Calculated properties

HSE06 predicts that monoclinic Ag2GaSiSr (C2) has a DOS near EF (about ±0.4 eV) of 0.335 states/eV per atom.

r²SCAN gives the Ag_Au defect in orthorhombic Au2Te2Y7 (Imm2) (1 out of 6) a DOS near EF (about ±0.4 eV) of 0.860 states/eV per atom.

r²SCAN predicts that orthorhombic B4La2Mn5 (Fmmm) has a DOS near EF (about ±0.4 eV) of 0.557 states/eV per atom, a spin polarization near EF of -30.03 % and a max. atomic spin moment ms of 3.213 Bohr magnetons.

r²SCAN predicts that tetragonal Mg3NiPd2 (P4/mmm) has a DOS near EF (about ±0.4 eV) of 0.360 states/eV per atom and an ω_max(Γ) of the simulation cell of 317.6 cm^-1.

r²SCAN+SOC predicts that the Ta_Hf defect in rhombohedral Be17Hf2 (R-3m) (1 out of 4) has a DOS near EF (about ±0.4 eV) of 0.150 states/eV per atom.

r²SCAN gives HfCoGe (Pnma) (-2.4% biaxial strain in the (001) plane) (remark: doubtful: the average over energy may be far from the value at the Fermi level itself, and can even change the other way) a DOS near EF (about ±0.4 eV) of 0.661 states/eV per atom.

HSE06 predicts that ScTiPd6 (P4/mmm) (remark: doubtful) has a DOS near EF (about ±0.4 eV) of 0.289 states/eV per atom.

PBEsol gives the Al_Pt defect (6-fold site) in hexagonal Pt5Sr (P6/mmm) (1 out of 30) a DOS near EF (about ±0.4 eV) of 0.669 states/eV per atom.

revTPSS gives Ti5V (P-62m) a DOS near EF (about ±0.4 eV) of 1.462 states/eV per atom.

TASK predicts that the In_Al defect in tetragonal AlFe5 (P4/mmm) (1 out of 4) has a DOS near EF (about ±0.4 eV) of 0.639 states/eV per atom, a spin polarization near EF of -57.99 %, a cell spin magnetic moment of 52.17 Bohr magnetons and a max. atomic spin moment ms of 2.775 Bohr magnetons.

vdW-DF3-opt2 predicts that tetragonal Mo3NbTa2 (I4/mmm) (I4/mmm ordering, 67% unlike pairs) has a DOS near EF (about ±0.4 eV) of 0.756 states/eV per atom.

rVV10 gives tetragonal SeTe3V8 (I4mm) a DOS near EF (about ±0.4 eV) of 0.877 states/eV per atom, a Voigt–Reuss–Hill shear modulus of 22.77 GPa, a Young's modulus (Voigt–Reuss–Hill average) of 61.02 GPa, an ω_max(Γ) of the simulation cell of 304.7 cm^-1, a formation energy referenced to the P4/nmm phases of V2Se and V2Te of 2.761 meV per atom and a ν (Hill average) of 0.340.

HSEsol predicts that monoclinic In6Pt7RhSc2 (Pm) (remark: doubtful: the cells may differ in a second way, such as a distortion that only some of them made, so their differences needn't come from the stated change) has a DOS near EF (about ±0.4 eV) of 0.306 states/eV per atom.

r²SCAN gives the Mg_Ti defect (site 1 of 2) in tetragonal Al3Ti (I4/mmm) (25% Mg doping) a DOS near EF (about ±0.4 eV) of 0.408 states/eV per atom.

vdW-DF-cx predicts that the Sn_Ti defect in trigonal Si2Ti (P3212) (1 out of 9) has a DOS near EF (about ±0.4 eV) of 0.397 states/eV per atom.

PBEsol predicts that Sn7S2SeTe4 (R3m) (on the lattice of Ge7S2SeTe4) has a DOS near EF (about ±0.4 eV) of 0.189 states/eV per atom.

LDA predicts that Zr3Rh2PdAl3 (P-62m) has a DOS near EF (about ±0.4 eV) of 0.506 states/eV per atom.

r²SCAN+D3(BJ)-ATM predicts that a neutral Sn vacancy in a sheet of NbSn2S6 (36-atom cell) has a DOS near EF (about ±0.4 eV) of 0.341 states/eV per atom.

PBEsol predicts that orthorhombic AlIr6Zn5 (Immm) (-2% [100] uniaxial strain) has a DOS near EF (about ±0.4 eV) of 0.719 states/eV per atom, a strain-induced change in total energy of 4.560 meV per atom and a uniaxial tensile stress (negative in compression) of -5.405 GPa.

r²SCAN+D3(BJ)+SOC gives the Ge_Al defect (next to 4 P) in rhombohedral Al2Ga3P3Sb2 (R3m) (12.5% Ge doping) a DOS near EF (about ±0.4 eV) of 0.081 states/eV per atom.

LDA gives tetragonal CaSSeY (P4/mmm) (superlattice with a 1 + 1 repeat) a DOS near EF (about ±0.4 eV) of 0.313 states/eV per atom.

vdW-DF3-opt1 gives trigonal Mo2Se5Te3Ti2 (P3m1) a DOS near EF (about ±0.4 eV) of 0.436 states/eV per atom.

HSE06+D3(BJ) predicts that In substituting for W (site 1 of 2) in SnW2MoS8 (Pmm2) (1 in 4) has a DOS near EF (about ±0.4 eV) of 0.259 states/eV per atom.

HSE06+D3(BJ) predicts that trigonal S5TeTi3 (P3m1) has a DOS near EF (about ±0.4 eV) of 0.256 states/eV per atom.